DFT results

Task: estimate the PBEsol+DMFT result for VNiPd6 [P4/mmm].
Answer: electronic specific heat coefficient 28.544 mJ/(mol K²)

Q: What does PBEsol+DMFT give for Hf2V2C3N [Pmmm] (on the lattice of Hf2Ta2C3N)?
A: The electronic specific heat coefficient is 10.184 mJ/(mol K²).